GeNi3Si5 (P3m1) was studied in DFT-r2SCAN, where its ratio of the second-greatest to the greatest of the three principal plasma energies equals 1, its share of sunlight that a flat surface absorbs equals 45 %, its transmittance of daylight through a film 10 nm thick equals 24 %, its plasmonic quality −ε1/ε2 at 555 nm equals 0.00, its reflectance at 555 nm equals 47 % and its contrast of the reflectance between polarisations at 555 nm equals 0 points.
CaLa2Pt (Cmcm) was studied in DFT-r2SCAN, where its field gradient Vzz (Ca) equals 3.01 ×10²¹ V/m², its field gradient's asymmetry (Ca) equals 0.09, its quadrupole coupling size (Ca) equals 2.97 MHz, its highest NQR line (Ca) equals 0.636 MHz, its field gradient Vzz (La) equals -6.18 ×10²¹ V/m² and its field gradient's asymmetry (La) equals 0.86.
Within DFT-r2SCAN, YMgGa3 (Cmcm) is found to have a colour CIELAB (L*) of 74, a colour CIELAB (a*) of 6, a colour CIELAB (b*) of -1 and a colour CIELAB (C*) of 6.
Within DFT-r2SCAN, B4C (Cm) (remark: signs depend on the cell's orientation) is found to have a piezoelectric strain coefficient (d11) of 0.2 pC/N, a piezoelectric strain coefficient (d12) of -0.2 pC/N, a piezoelectric strain coefficient (d13) of 0.0 pC/N, a piezoelectric strain coefficient (d15) of 0.4 pC/N, a piezoelectric strain coefficient (d24) of 1.3 pC/N and a piezoelectric strain coefficient (d26) of -1.2 pC/N.
Within DFT-HSE06, K2Sb2Se6Zr (C2/m) is found to have a calculated least direct gap of 1.81 eV.
Within optB86b-vdW, Y2PbSi (Amm2) is found to have a density of states within about 0.2 eV of the Fermi level of 0.533 states/eV per atom and a mean Fermi velocity of 4.464 10⁵ m/s.
gamma-Ni2O4Si ((110) in-plane biaxial strain of +1.6%) was studied in DFT-HSE06, where its lowest optical phonon at the zone centre (negative if imaginary) equals 156.3 cm⁻¹.
Within r2SCAN+U, Ba4CrNb3O12 (Im-3m) is found to have a field gradient's asymmetry (Nb) of 0.00, a quadrupole coupling size (Nb) of 1.12 MHz and a highest NQR line (Nb) of 0.186 MHz.
Within r2SCAN+rVV10, Ca3Cl12Cs4In (Im-3m) is found to have an electron density of states mass of 3.5 m_e, an effective density of conduction states at 300 K of 1.7e+20 per cm³, a distance to the next conduction band of its spin of 2.68 eV, a hole mass of 2.7 m_e, a hole density of states mass of 4.5 m_e and an effective density of valence states at 300 K of 2.4e+20 per cm³.
I6In2LiPu (R3) was studied in r2SCAN+U, where its energy above hull equals 35 meV/atom and its density equals 4.91 g/cm³.
a cubic KF (100)/orthorhombic K2SO4 (001) junction was studied in r2SCAN+rVV10, where its work of separation equals 0.301 J/m², its shortest distance across equals 2.60 Å and its interface dipole equals 0.177 eV.
Within r2SCAN+U, CuMn2O6 (P-31m) is found to have a bulk modulus of 165 GPa.
Br6KReTl (P-31c) was studied in r2SCAN+rVV10, where its distance to the next valence band of its spin equals 0.01 eV.
SSiTe (I212121) was studied in DFT-r2SCAN, where its mean electron mass equals 0.55 electron masses.
InMnScTe3 (Pnma) was studied in DFT-r2SCAN, where its Curie Weiss temperature equals -812 K.
the cubic Ta (100)/cubic SrTe (100) interface was studied in r2SCAN+rVV10 with HSE06 band edges (remark: this method failed a lab check: a barrier's change between two metals on one substrate), where its electron barrier equals 0.05 eV and its hole barrier equals 2.15 eV.